When antisite gallium on the silver sublattice in orthorhombic AgGaS₂ (at the chemical potential limit most favorable to the defect) is calculated with r2SCAN with HSE06 band edges (remark: further charges may be stable), the E_form at the VBM (q = +2) is -1.41 eV, the E_form at the VBM (q = +1) is 0.06 eV and the E_form at the VBM (q = 0) is 1.51 eV.
We ran r2SCAN+rVV10 with HSE06 band edges on oxygen incorporated on the arsenic sublattice in As3 Ga2 In1 (Cc) (4a site (0.36, 0.41, 0.11), most favorable growth conditions for the defect) and found that its E_form at the VBM (q = +1) is 1.35 eV, its E_form at the VBM (q = 0) is 2.11 eV and its E_form at the VBM (q = -1) is 2.67 eV.
When aluminum incorporated on the tin sublattice in langasite-type La₃Ga₅SnO₁₄ (at the chemical potential limit most favorable to the defect) is calculated with r2SCAN with HSE06 band edges (remark: further charges may be stable; By its imaginary polar vibration the perfect crystal would distort at 0 K, and these numbers are for the undistorted form), the E_form at the VBM (q = -1) is 3.09 eV.
We ran r2SCAN with HSE06 band edges on carbon incorporated on the silicon sublattice in ordered TiPtSn₀.₅Si₀.₅ (Pm) (1a site (0.25, 0, 0.24), most favorable growth conditions for the defect) and found that its E_form at the VBM (q = -4) is 9.39 eV.
We ran r2SCAN with HSE06 band edges on O vacancy in Mg2Mo3O8 (P63mc) (site 2a at 0 0 0.08, in the growth that favours it most) (remark: further charges may be stable) and found that its E_form at the VBM (q = +1) is 0.75 eV and its E_form at the VBM (q = 0) is 1.62 eV.
We ran r2SCAN+rVV10 with HSE06 band edges on a sulfur monovacancy in In2 S2 Se2 Zn1 (P1) (1a site (0.62, 0.09, 0.75), most favorable growth conditions for the defect) and found that its E_form at the VBM (q = +2) is 0.30 eV, its E_form at the VBM (q = +1) is 1.18 eV, its E_form at the VBM (q = 0) is 1.39 eV, its E_form at the VBM (q = -1) is 3.67 eV and its E_form at the VBM (q = -2) is 5.94 eV.
When nitrogen incorporated on the tellurium sublattice in Ba4 In2 Se5 Te2 (P4/mbm) (at the chemical potential limit most favorable to the defect) is calculated with r2SCAN+rVV10 with HSE06 band edges, the E_form at the VBM (q = +1) is 3.37 eV, the E_form at the VBM (q = 0) is 3.61 eV and the E_form at the VBM (q = -1) is 4.78 eV.
We ran r2SCAN with HSE06 band edges on aluminum incorporated on the silicon sublattice in Ca4 F2 O7 Si2 (P2₁/c) (4e site at (0.23, 0.19, 0.63), most favorable growth conditions for the defect) and found that its E_form at the VBM (q = 0) is 2.03 eV and its E_form at the VBM (q = -1) is 3.37 eV.
We ran r2SCAN+rVV10 with HSE06 band edges on a lithium interstitial defect in Te-I (at the chemical potential limit most favorable to the defect) and found that its E_form at the VBM (q = +1) is 0.48 eV and its E_form at the VBM (q = 0) is 1.08 eV.
When potassium incorporated on the cesium sublattice in C1 Cs1 Li1 N2 (P2/c) (at the chemical potential limit most favorable to the defect) is calculated with r2SCAN with HSE06 band edges, the E_form at the VBM (q = 0) is 0.22 eV, the E_form at the VBM (q = -1) is 4.10 eV and the E_form at the VBM (q = -2) is 8.44 eV.
When an arsenic monovacancy in As2 O6 Sr1 (P3̄1m) (at the chemical potential limit most favorable to the defect) is calculated with r2SCAN with HSE06 band edges, the E_form at the VBM (q = -4) is 22.92 eV and the E_form at the VBM (q = -5) is 28.35 eV.
We ran r2SCAN with HSE06 band edges on Ru on Ta's site in Ta3N5 (Cmcm) (site 8f at 0 0.13 0.56, in equilibrium with the phases into which the crystal would decompose) and found that its E_form at the VBM (q = -3) is 9.48 eV.
When magnesium incorporated on the aluminum sublattice in YAG (Y₃Al₅O₁₂) (16a site (0, 0, 0), most favorable growth conditions for the defect) is calculated with r2SCAN with HSE06 band edges, the E_form at the VBM (q = +1) is 1.66 eV, the E_form at the VBM (q = 0) is 1.88 eV and the E_form at the VBM (q = -1) is 3.05 eV.
When silicon incorporated on the gallium sublattice in Al1 Ga1 O4 Zn1 (Imma) (at the chemical potential limit most favorable to the defect) is calculated with r2SCAN with HSE06 band edges, the E_form at the VBM (q = +1) is -2.99 eV and the E_form at the VBM (q = 0) is 2.06 eV.
When magnesium incorporated on the copper sublattice in Al1 Cu1 S1 Se1 (I2₁2₁2₁) (at the chemical potential limit most favorable to the defect) is calculated with r2SCAN with HSE06 band edges, the E_form at the VBM (q = +1) is -0.55 eV and the E_form at the VBM (q = -1) is 4.40 eV.
We ran r2SCAN with HSE06 band edges on interstitial F in matlockite-type SrClF (P4/nmm) (in the growth that favours it most) (remark: further charges may be stable) and found that its E_form at the VBM (q = +1) is 1.22 eV, its E_form at the VBM (q = 0) is 3.04 eV and its E_form at the VBM (q = -1) is 5.03 eV.
We ran r2SCAN+rVV10 with HSE06 band edges on silicon incorporated on the gallium sublattice in Ca1 Ga2 Se4 (I422) (at the chemical potential limit most favorable to the defect) (remark: further charges may be stable) and found that its E_form at the VBM (q = +1) is -1.14 eV and its E_form at the VBM (q = -1) is 3.61 eV.
We ran r2SCAN with HSE06 band edges on erbium incorporated on the silver sublattice in Ag2 C1 O3 (P2₁/m) (host decomposition products as atomic reservoirs) (remark: further charges may be stable) and found that its E_form at the VBM (q = +2) is 1.39 eV.
When a fluorine interstitial in ordered Ba₀.₂₅Sr₀.₇₅F₂ (Pm3̄m) (at the chemical potential limit most favorable to the defect) is calculated with r2SCAN with HSE06 band edges, the E_form at the VBM (q = +1) is 1.09 eV, the E_form at the VBM (q = 0) is 1.45 eV and the E_form at the VBM (q = -1) is 3.11 eV.
We ran r2SCAN+rVV10 with HSE06 band edges on a bismuth monovacancy in Bi4 Sn1 Te7 (P3̄m1) (Wyckoff position 2d (1/3, 2/3, 0.16), most favorable growth conditions for the defect) and found that its E_form at the VBM (q = +1) is 0.90 eV and its E_form at the VBM (q = -3) is 1.50 eV.
When a copper monovacancy in lisiguangite (BiCuPtS₃) (at the chemical potential limit most favorable to the defect) is calculated with r2SCAN with HSE06 band edges, the E_form at the VBM (q = 0) is 1.12 eV and the E_form at the VBM (q = -1) is 1.13 eV.
When O vacancy in CaZr2TeO8 (Cmmm) (site 4i at 0 0.32 0, in the growth that favours it most) is calculated with r2SCAN with HSE06 band edges, the E_form at the VBM (q = +2) is -2.04 eV and the E_form at the VBM (q = 0) is 3.95 eV.
We ran r2SCAN with HSE06 band edges on Li on Be's site in wurtzite BeTe (P63mc) (in the growth that favours it most) and found that its E_form at the VBM (q = 0) is 1.16 eV and its E_form at the VBM (q = -1) is 1.28 eV.
When B vacancy in CoBO3 (R-3c) (in equilibrium with the phases into which the crystal would decompose) is calculated with r2SCAN with HSE06 band edges, the E_form at the VBM (q = -1) is 5.16 eV and the E_form at the VBM (q = -2) is 8.02 eV.
We ran r2SCAN with HSE06 band edges on O on S's site in Sc2S3 (Fddd) (site 16e at 0.37 0.12 0.12, in the growth that favours it most) and found that its E_form at the VBM (q = +2) is 1.75 eV and its E_form at the VBM (q = 0) is 0.89 eV.
When a hydrogen interstitial defect in mazorite (Ba₃(PO₄)₂) (at the chemical potential limit most favorable to the defect) is calculated with r2SCAN with HSE06 band edges, the E_form at the VBM (q = +1) is -2.08 eV, the E_form at the VBM (q = 0) is 3.57 eV and the E_form at the VBM (q = -1) is 7.42 eV.
We ran r2SCAN+rVV10 with HSE06 band edges on gallium incorporated on the germanium sublattice in Ba1 Ge1 S4 Si1 (P2₁/m) (at the chemical potential limit most favorable to the defect) and found that its E_form at the VBM (q = +1) is -0.31 eV, its E_form at the VBM (q = 0) is 1.52 eV and its E_form at the VBM (q = -1) is 3.04 eV.
When barium incorporated on the potassium sublattice in K1 Na2 O9 P3 (P1̄) (at the chemical potential limit most favorable to the defect) is calculated with r2SCAN with HSE06 band edges (remark: further charges may be stable), the E_form at the VBM (q = +1) is -3.09 eV.
When Se vacancy in Cu2MgSiSe2S2 (Fmm2) (in the growth that favours it most) is calculated with r2SCAN with HSE06 band edges, the E_form at the VBM (q = +2) is 1.50 eV, the E_form at the VBM (q = +1) is 2.21 eV and the E_form at the VBM (q = 0) is 2.25 eV.
When tin incorporated on the bismuth sublattice in Ag1 Bi2 Cl1 Se3 (P2₁/m) (2e site at (0.19, 0.25, 0.93), most favorable growth conditions for the defect) is calculated with r2SCAN+rVV10 with HSE06 band edges, the E_form at the VBM (q = +1) is 0.09 eV, the E_form at the VBM (q = 0) is 0.95 eV and the E_form at the VBM (q = -1) is 1.01 eV.
We ran r2SCAN with HSE06 band edges on antisite arsenic on the aluminum sublattice in wurtzite AlAs (P6₃mc) (at the chemical potential limit most favorable to the defect) (remark: further charges may be stable) and found that its E_form at the VBM (q = +2) is 0.04 eV, its E_form at the VBM (q = +1) is 0.50 eV, its E_form at the VBM (q = 0) is 1.44 eV, its E_form at the VBM (q = -1) is 3.60 eV and its E_form at the VBM (q = -2) is 5.76 eV.
When a silicon monovacancy in As1 Mg1 P1 Si1 (I2₁2₁2₁) (at the chemical potential limit most favorable to the defect) is calculated with r2SCAN with HSE06 band edges (remark: further charges may be stable), the E_form at the VBM (q = +2) is 1.13 eV, the E_form at the VBM (q = +1) is 1.81 eV, the E_form at the VBM (q = 0) is 2.54 eV, the E_form at the VBM (q = -1) is 4.47 eV, the E_form at the VBM (q = -2) is 6.12 eV and the E_form at the VBM (q = -3) is 7.95 eV.